At the r²SCAN+U level, BaNi(PO4)2 (P-3) shows an O c-axis RMS displacement at 298 K of 0.096 Å and a r.m.s. amplitude of thermal vibration of O transverse to the c-axis at T = 298 K of 0.081 Å.